Computed values

Sr2CuCoN2 (Pmmm), share: 10 / HSE06 with 10% exact exchange / band gap by HSE06 with 10% exact exchange 0.00 eV